Calculated properties

Within HISS, a Ga atom occupying a Hf lattice site in trigonal hafnium diboride (space group P-3m1, No. 164) (on 1 of 18 sublattice sites) (remark: doubtful: the k-mesh, or the interpolation on it, may be too coarse) is found to have a density of states within about 0.4 eV of the Fermi energy of 0.065 states/eV per atom. NbSeS (space group P-3m1) (P-3m1 order with 38% unlike pairs) was studied in rev-vdW-DF2, where its density of states within about 0.4 eV of the Fermi energy equals 0.536 states/eV per atom and its E − E(P-3m1 order, 25% unlike pairs) equals -1.857 meV/atom. YZr3Al8 (space group R3m) was studied in DFT-r2SCAN, where its density of states within about 0.4 eV of the Fermi energy equals 0.368 states/eV per atom. orthorhombic La2CoIr3B4C2 (space group C222, No. 21) was studied in DFT-PBEsol, where its density of states within about 0.4 eV of the Fermi energy equals 0.552 states/eV per atom. Within SG4, the neutral Ti vacancy (next to 6 Al and 6 Ti) in hexagonal Ti-Al compound Ti2Al (space group P-62m, No. 189) (36 atoms per supercell) is found to have a density of states within about 0.4 eV of the Fermi energy of 0.975 states/eV per atom. Neutral antisite Mg on the Pt sublattice (site 5 of 5) in tetragonal Mg-Sc-Pt compound Mg3ScPt12 (space group P4/mmm, No. 123) (32 atoms per supercell) was studied in WC, where its density of states within about 0.4 eV of the Fermi energy equals 0.689 states/eV per atom. Within DFT-HSE06, the neutral Cu vacancy (9-fold site) in monoclinic Ti-Cu-Al compound TiCu2Al3 (space group Pm, No. 6) (24 atoms per supercell) is found to have a density of states within about 0.4 eV of the Fermi energy of 0.342 states/eV per atom. orthorhombic tungsten titanium molybdenum selenide (W2TiMoSe8) (space group Pmm2, No. 25) was studied in DFT-HSE06, where its density of states within about 0.4 eV of the Fermi energy equals 0.202 states/eV per atom. Within OFR2, neutral Li in an interstitial position in triclinic strontium iridium palladium oxide (Sr2IrPdO6) (space group P-1, No. 2) (30 atoms per supercell) is found to have a density of states within about 0.4 eV of the Fermi energy of 0.684 states/eV per atom, an electron spin polarization in an energy window around EF of 0.04 %, a net spin magnetization integrated over the cell of 1.119 μ_B and a largest local magnetic moment (spin contribution) of 0.163 μ_B. Within DFT-HSE06, Se substituting for Te (3-fold site) in Sn2Te3 (space group R-3m) (1 in 21) is found to have a density of states within about 0.4 eV of the Fermi energy of 0.389 states/eV per atom. Ca2GaTe4 (space group P21/m) was studied in GAM, where its density of states within about 0.4 eV of the Fermi energy equals 0.104 states/eV per atom. orthorhombic Mo-Ru-Ir-Pt compound Mo3RuIrPt (space group Amm2, No. 38) (uniaxially strained by -2.4% along [001]) was studied in DFT (LDA), where its density of states within about 0.4 eV of the Fermi energy equals 0.802 states/eV per atom. Within v2-sregTM, the neutral Si vacancy in trigonal scandium nickel gallium silicide (Sc3NiGa3Si2) (space group P31m, No. 157) (27 atoms per supercell) is found to have a density of states within about 0.4 eV of the Fermi energy of 0.434 states/eV per atom. Within rev-vdW-DF2, a Cu atom occupying a Pt lattice site (next to 1 Ge, 6 Pt and 3 Si) in monoclinic Pt10GeSi4 (space group C2/m, No. 12) (5% Cu-doped) is found to have a density of states within about 0.4 eV of the Fermi energy of 0.266 states/eV per atom. Within DFT-HSE06, a Sb atom occupying a Si lattice site (site 2 of 2) in monoclinic Pt4Ni2GeSi2 (space group Pm, No. 6) (on 1 of 8 sublattice sites) is found to have a density of states within about 0.4 eV of the Fermi energy of 0.148 states/eV per atom. Within r2SCAN+SOC, the neutral P vacancy (site 2 of 3) in orthorhombic Nb8As3P5 (space group Cmm2, No. 35) (32 atoms per supercell) is found to have a density of states within about 0.4 eV of the Fermi energy of 0.354 states/eV per atom.